{"compound": "cubic Si4Ge3C", "space_group": "P-43m", "method": "PET-MAD-S 1.6 (machine-learned potential)", "conventional cell volume [Å³]": 143.8, "number of atoms in the cell": 8}
{"compound": "antifluorite disodium oxide", "method": "vdW-DF2", "unit cell volume [Å³]": 175.2, "number of atoms in the cell": 12}
{"compound": "rhombohedral HgZn3STe3", "space_group": "R3m", "method": "HISS", "unit-cell volume (hexagonal axes) [Å³]": 663.4, "number of formula units Z": 3}
{"compound": "trigonal TaNb3Te8", "space_group": "P3m1", "method": "PBE+D3(BJ)", "unit cell volume [Å³]": 299.0, "number of formula units Z": 1, "volume per atom [Å³]": 24.92}
{"compound": "orthorhombic Y2NiZn", "space_group": "Amm2", "method": "r2SCAN+rVV10", "unit cell volume (Z = 2) [Å³]": 171.8}
{"compound": "trigonal SbAsSe3", "space_group": "P3_1", "method": "r2SCAN+rVV10", "volume of the conventional unit cell (15 atoms) [Å³]": 426.1}
{"compound": "monoclinic KRb2Tl3I6", "space_group": "C2/m", "method": "TPSS", "volume of the unit cell (24 atoms) [Å³]": 1160}
{"compound": "trigonal SrPb2S3", "space_group": "P-3m1", "method": "PET-MAD-S 1.6 (machine-learned potential)", "cell volume V [Å³]": 162.9, "number of atoms in the cell": 6}
{"compound": "cubic HfAu2In", "space_group": "Fm-3m", "method": "vdW-DF2", "volume of the conventional unit cell [Å³]": 343.6, "number of atoms in the cell": 16, "volume per atom [Å³]": 21.48}
{"compound": "orthorhombic Na2CuSbS4", "space_group": "Fmm2", "method": "PET-OMat-S (machine-learned potential)", "cell volume V (Z = 4) [Å³]": 800.4}
{"compound": "hexagonal La3BeSbS7", "space_group": "P6_3", "method": "r2SCAN", "volume of the unit cell [Å³]": 576.7, "number of formula units Z": 2, "volume per atom [Å³]": 24.03}
{"compound": "Sc2NiSn6", "space_group": "Cmmm", "method": "r2SCAN", "cell volume V (Z = 2) [Å³]": 403.2, "volume per atom [Å³]": 22.40}
{"compound": "cubic rhodium monogermanide (RhGe)", "space_group": "Pm-3m", "method": "PET-OMat-S (machine-learned potential)", "unit cell volume (Z = 1) [Å³]": 29.20}
{"compound": "orthorhombic Dy2O2(CO3)", "space_group": "Cmcm", "method": "HSE06", "conventional cell volume [Å³]": 386.2, "number of formula units Z": 4}
{"compound": "Ni7LiCu4", "space_group": "Pmm2", "method": "SevenNet-0 (machine-learned potential)", "conventional cell volume (Z = 1) [Å³]": 133.0, "volume per atom [Å³]": 11.08}
{"compound": "tetragonal Sc3Cu2Zn", "space_group": "P4/mmm", "method": "PBEsol", "cell volume V (6 atoms) [Å³]": 102.1, "volume per atom [Å³]": 17.01}
{"compound": "LaCuAs", "space_group": "P-6m2", "method": "r2SCAN", "volume of the unit cell [Å³]": 64.86, "number of atoms in the cell": 3}
{"compound": "tetragonal Sc2RuSn", "space_group": "P4/mmm", "method": "r2SCAN", "unit cell volume [Å³]": 78.92, "number of atoms in the cell": 4}
{"compound": "cubic elemental phosphorus (P)", "space_group": "Pm-3m", "method": "PBE", "unit cell volume [Å³]": 14.64, "number of atoms in the cell": 1}
{"compound": "δ-AuSn", "method": "optB86b-vdW", "unit cell volume [Å³]": 92.92, "number of atoms in the cell": 4}
{"compound": "rhombohedral Hg4SnSe4Te", "space_group": "R3m", "method": "PBE", "cell volume V (hexagonal axes, Z = 3) [Å³]": 780.5, "volume per atom [Å³]": 26.02}
{"compound": "MnZn2As2", "space_group": "P-3m1", "method": "PBE", "unit cell volume [Å³]": 93.50, "number of formula units Z": 1}
{"compound": "TaRhCo4", "space_group": "F-43m", "method": "r2SCAN", "remark": "doubtful", "unit-cell volume [Å³]": 295.4, "number of formula units Z": 4, "volume per atom [Å³]": 12.31}
{"compound": "orthorhombic Zr2CrMnCo2", "space_group": "Cmcm", "method": "HISS", "remark": "doubtful: it relaxed to a cell whose proportions differ from the given one's by over 8%", "unit-cell volume (Z = 4) [Å³]": 428.7, "volume per atom [Å³]": 17.86}